DFT results

| formula | space group | system | theory | remark | result |
|---|---|---|---|---|---|
| Ca3Te2Se | P-3m1 | - | r2SCAN+rVV10 | - | conduction-band density-of-states effective mass 0.98 m_0; N_C (300 K) 2.4e+19 per cm³; energy separation to the next conduction band 1.43 eV; effective hole mass 0.59 m_0; m*_DOS,h 0.92 m_0; N_v at 300 K 2.2e+19 per cm³ |
| In₂SnS₅ | P1, triclinic | - | HSE06 | - | cell parameter a 6.389 Å; unit-cell edge length b 6.548 Å; unit cell dimension c 6.865 Å |
| RhCu₅Au₄ | P4/mmm, tetragonal | - | r2SCAN | - | modulus of the Rh atomic spin moment with SO coupling 0.52 μB |
| YMg₄Zn₂ | P4₂/mnm, tetragonal | - | r2SCAN | - | resistivity × MFP, worst axis 22.3 ×10⁻¹⁶ Ω m² |
| wurtsalt ZnZrN₂ | - | - | r2SCAN | - | percent expansion of the a axis for 1% volume expansion 0.32; percent expansion of the c axis for 1% volume expansion 0.37 |
| TeSeO₄ | Ima2, orthorhombic | iridium at the tellurium position | r2SCAN, against HSE06's band edges | - | defect donor level below the conduction band edge 3.11 eV; acceptor charge transition level referenced to the VBM 2.02 eV; trap depth of the deepest defect level, relative to the nearest band edge 2.02 eV |
| Sr2Ag2CuO2Se2 | I4/mmm | - | HSE06 | - | DOS within ~0.2 eV of E_F 0.121 states/eV per atom |
| Eu2SiO3Cl2 | I4/m | at 300 K | r2SCAN | - | frequency at which the normalised accumulated lattice thermal conductivity for 100 nm crystallites reaches 50% 34 1/cm; frequency at which the normalised accumulated lattice thermal conductivity for 100 nm crystallites reaches 90% 170 1/cm |
| zircon-type ScPO₄ | I4₁/amd, tetragonal | - | OFR2 | doubtful: it includes the strain energy of another functional's geometry | formation energy -2.94 eV per atom |
| SrCuSn | P-6m2 | - | r2SCAN | - | 3d orbital population per Cu atom (occupied states) 9.8; DOS-weighted average of E − E_F over occupied Cu 3d states -2.81 eV; 5s orbital population per Sn atom (occupied states) 1.7; DOS-weighted average of E − E_F over occupied Sn 5s states -7.24 eV; 5p orbital population per Sn atom (occupied states) 3.7; DOS-weighted average of E − E_F over occupied Sn 5p states -1.85 eV |
| Zr₂Si₂TeS | P4mm, tetragonal | - | r2SCAN | - | Bader volume averaged over Zr sites 13.9 Å3; Bader volume averaged over Si sites 18.1 Å3; Bader volume averaged over Te sites 31.6 Å3; Bader volume averaged over S sites 24.0 Å3 |
| BaNiPb₂ | Cmcm, orthorhombic | +1% [100] uniaxial strain | HSE03 | - | DOS within ~0.2 eV of E_F 0.550 states/eV per atom; strain energy 0.477 meV atom⁻¹; stress along the uniaxial loading direction (positive for tension) 0.515 GPa |